{"formula": "Y2CoNiGe4", "sg": "Amm2", "xc": "r2SCAN", "reflectance (λ = 450 nm) [%]": 45, "reflectance (λ = 550 nm) [%]": 43, "reflectance (λ = 633 nm) [%]": 46, "reflectance (λ = 650 nm) [%]": 47}
{"formula": "ZrPt3B", "sg": "Pm-3m", "xc": "RPA@r2SCAN", "formation enthalpy [eV atom⁻¹]": -0.44}
{"formula": "W2NbTa", "sg": "Pmmm", "case": "ε_biax = +1.5% in the (001) plane", "xc": "rSCAN", "computed energy gap [eV]": 0.00}
{"formula": "C12H18Cl2N2O2", "sg": "P-1", "xc": "r2SCAN with spin–orbit coupling", "r2SCAN gap with SOC [eV]": 3.00}
{"formula": "Mg2VIr3", "sg": "Cmmm", "xc": "r2SCAN", "ε2 at 0.5 eV excluding the intraband (Drude) term": 54, "ε2 at 0.75 eV excluding the intraband (Drude) term": 49, "ε2 at 1 eV excluding the intraband (Drude) term": 36, "ε2 at 1.25 eV excluding the intraband (Drude) term": 32, "ε2 at 1.5 eV excluding the intraband (Drude) term": 37, "ε2 at 2 eV excluding the intraband (Drude) term": 33}
{"formula": "single-layer SnS contacted by Ru(0001)", "xc": "r2SCAN+rVV10", "remark": "the sheet didn't stay whole", "ideal work of separation (unrelaxed) [J m⁻²]": 2.97, "interlayer spacing at the contact [Å]": 2.37, "WF of the contact [eV]": 5.08, "vacuum level with the sheet relative to that without it [eV]": -0.717}
{"formula": "InK2Te2", "sg": "Cmc21", "xc": "r2SCAN+rVV10", "width of the hyperbolic region [eV]": 1.26, "average interband contribution to Im(ε) in the 800–2500 nm range": 0.04}
{"formula": "UB2O6", "sg": "C2/c", "xc": "r2SCAN+rVV10 and r2SCAN", "valence-band Fröhlich constant": 5.65, "average LO phonon energy [meV]": 68}
{"formula": "AuPd9Fe2", "sg": "P4/mmm", "xc": "r2SCAN", "bulk elastic modulus [GPa]": 182}
{"formula": "MgCu2SiTe4", "sg": "I-42m", "case": "missing Mg atom (v_Mg)", "xc": "r2SCAN+rVV10 with HSE06 band edges", "remark": "further charges may be stable", "number of unpaired electrons in the -1 charge state": 1, "number of unpaired electrons in the -2 charge state": 0.00}
{"formula": "Sn3InPt2Ca2", "sg": "Cm", "xc": "r2SCAN", "bulk elastic modulus [GPa]": 73}
{"formula": "Cd2Ba2As2O", "sg": "P63/mmc", "xc": "HSE06", "computed energy gap [eV]": 1.01}
{"formula": "LaSrO2Br", "sg": "Cmcm", "xc": "r2SCAN", "distance between the nearest lanthanum and oxygen atoms [Å]": 2.30, "distance between the nearest strontium and oxygen atoms [Å]": 2.42, "distance between the nearest strontium and bromine atoms [Å]": 3.63}
{"formula": "(011)-oriented Ag2CaF6 surface", "sg": "P-1", "case": "F termination above 2 F", "xc": "r2SCAN+rVV10", "surface energy γ [J m⁻²]": 0.37}
{"formula": "LaOI", "sg": "P4/nmm", "xc": "r2SCAN+rVV10", "size of the O NMR quadrupolar coupling CQ [MHz]": 0.231, "max. NQR freq. (O) [MHz]": 0.069, "electric field gradient Vzz at I [×10²¹ V/m²]": -4.01, "EFG asymmetry parameter η at the I site": 0.00, "size of the I NMR quadrupolar coupling CQ [MHz]": 66.7, "max. NQR freq. (I) [MHz]": 20.0}
{"formula": "Al5P2Sb3", "sg": "R3m", "xc": "r2SCAN", "mass per unit volume [g/cm3]": 3.635, "average nearest-neighbor distance [Å]": 2.492, "unit-cell edge length a [Å]": 4.166, "⟨dNN⟩ (Al site, 4-fold coordination) [Å]": 2.558}